Calculated properties

Calculations on Sc<sub>2</sub>BiO (space group P4/nmm, no. 129) with phonons alone in r2SCAN, at 300 K yield a mean free path of conduction electrons at room temperature with the r2SCAN meta-GGA of 4.9 nm.